| formula | symmetry | method | unit-cell volume [Å³] | number of atoms in the cell | volume per atom [Å³] |
|---|---|---|---|---|---|
| ordered InP0.875As0.125 | No. 216 | GFN1-xTB (tight binding) | 1714 | 64 | 26.78 |